First-principles data

* Zn2MoTi2Zr (Cmmm): r²SCAN a 4.506 Å, unit-cell edge length b 13.38 Å, cell parameter along the c axis 3.297 Å, crystallographic density Dx 6.911 g/cm3, average nearest-neighbor distance 2.735 Å, min. Zr–1NN distance 2.792 Å
* TlCs3F4 (R3m): HSE06 a 8.545 Å, cell parameter along the c axis 10.40 Å, crystallographic density Dx 5.145 g/cm3, average nearest-neighbor distance 2.718 Å, min. Tl–1NN distance 2.430 Å, maximum first-shell bond length around thallium 2.430 Å